{"formula": "InAu3La", "sg": "Cmcm", "xc": "r2SCAN", "electronic density of states at the Fermi level N(EF) [per eV per atom]": 0.49}
{"formula": "Y16Mg3Pd4Al", "sg": "R3m", "xc": "r2SCAN", "electronic density of states at the Fermi level N(EF) [per eV per atom]": 0.92}
{"formula": "BaMn4Sb12", "sg": "Im-3", "xc": "r²SCAN+rVV10", "electronic density of states at the Fermi level N(EF) [per eV per atom]": 0.49}
{"formula": "Bi2GaIn2", "sg": "Ibam", "xc": "r²SCAN+rVV10", "electronic density of states at the Fermi level N(EF) [per eV per atom]": 0.47}
{"formula": "Au4NiSc5", "sg": "P4/mmm", "xc": "r2SCAN", "electronic density of states at the Fermi level N(EF) [per eV per atom]": 0.60}
{"formula": "ordered Mg0.5Zn1.5Ir", "sg": "Cmmm", "xc": "r2SCAN", "electronic density of states at the Fermi level N(EF) [per eV per atom]": 0.24}
{"formula": "Hf3Au2Ga4", "sg": "C2/m", "xc": "r2SCAN", "electronic density of states at the Fermi level N(EF) [per eV per atom]": 0.40}
{"formula": "SnHfPd2", "sg": "Pmmn", "xc": "r2SCAN", "electronic density of states at the Fermi level N(EF) [per eV per atom]": 0.31}
{"formula": "Zn3AgCa2", "sg": "Fmmm", "xc": "r2SCAN", "electronic density of states at the Fermi level N(EF) [per eV per atom]": 0.45}
{"formula": "CuNbSc2", "sg": "P4/mmm", "xc": "r2SCAN", "electronic density of states at the Fermi level N(EF) [per eV per atom]": 0.77}
{"formula": "Ag2AsO4", "sg": "Fddd", "xc": "r2SCAN", "electronic density of states at the Fermi level N(EF) [per eV per atom]": 0.26}
{"formula": "Co3Zr2Sc", "sg": "P-3m1", "xc": "r2SCAN", "electronic density of states at the Fermi level N(EF) [per eV per atom]": 0.42}
{"formula": "Y2RhZn16", "sg": "R3m", "xc": "r2SCAN", "electronic density of states at the Fermi level N(EF) [per eV per atom]": 0.41}
{"formula": "Pt5CaAs", "sg": "P4/mmm", "xc": "r2SCAN", "electronic density of states at the Fermi level N(EF) [per eV per atom]": 0.32}
{"formula": "MnNi6Al", "sg": "P4/mmm", "xc": "r2SCAN", "electronic density of states at the Fermi level N(EF) [per eV per atom]": 0.49}
{"formula": "GaPt5Ni2Y2", "sg": "P4/mbm", "xc": "r2SCAN", "electronic density of states at the Fermi level N(EF) [per eV per atom]": 0.60}
{"formula": "Ba2RuIrGa6", "sg": "Fm-3m", "xc": "r2SCAN", "electronic density of states at the Fermi level N(EF) [per eV per atom]": 0.34}
{"formula": "K3LiMn2Br9", "sg": "P-3m1", "xc": "r²SCAN+U+rVV10", "electronic density of states at the Fermi level N(EF) [per eV per atom]": 0.12}
{"formula": "VMnLa2S6", "sg": "P21/c", "xc": "r2SCAN", "electronic density of states at the Fermi level N(EF) [per eV per atom]": 0.068}
{"formula": "Al2PtNi", "sg": "P4/mmm", "xc": "r2SCAN", "electronic density of states at the Fermi level N(EF) [per eV per atom]": 0.40}
{"formula": "Al4Au3ScLa2", "sg": "P-4m2", "xc": "r2SCAN", "electronic density of states at the Fermi level N(EF) [per eV per atom]": 0.65}
{"formula": "GaCo2Ca", "sg": "Pmma", "xc": "r2SCAN", "electronic density of states at the Fermi level N(EF) [per eV per atom]": 0.47}
{"formula": "AlZnRh2Y2", "sg": "Ibam", "xc": "r2SCAN", "electronic density of states at the Fermi level N(EF) [per eV per atom]": 0.60}
{"formula": "Al9Hf2Sc", "sg": "P4/mmm", "xc": "r2SCAN", "electronic density of states at the Fermi level N(EF) [per eV per atom]": 0.33}
{"formula": "Sn3Ni7", "sg": "C2/m", "xc": "r2SCAN", "electronic density of states at the Fermi level N(EF) [per eV per atom]": 0.52}
{"formula": "GaIr6Fe", "sg": "P4/mmm", "xc": "r2SCAN", "electronic density of states at the Fermi level N(EF) [per eV per atom]": 0.90}
{"formula": "AuSc4AsTe2", "sg": "P2/m", "xc": "r2SCAN", "electronic density of states at the Fermi level N(EF) [per eV per atom]": 0.65}
{"formula": "Sr3Ag7Al2", "sg": "R-3m", "xc": "r2SCAN", "electronic density of states at the Fermi level N(EF) [per eV per atom]": 0.47}
{"formula": "Al3Pd2Sr2", "sg": "C2/m", "xc": "r2SCAN", "electronic density of states at the Fermi level N(EF) [per eV per atom]": 0.43}
{"formula": "GaRh2Ca8", "sg": "Cm", "xc": "r2SCAN", "electronic density of states at the Fermi level N(EF) [per eV per atom]": 0.82}
{"formula": "Y2Co", "sg": "C2/m", "xc": "r2SCAN", "electronic density of states at the Fermi level N(EF) [per eV per atom]": 0.60}
{"formula": "TaHf2C3", "sg": "Pnma", "xc": "r2SCAN", "electronic density of states at the Fermi level N(EF) [per eV per atom]": 0.22}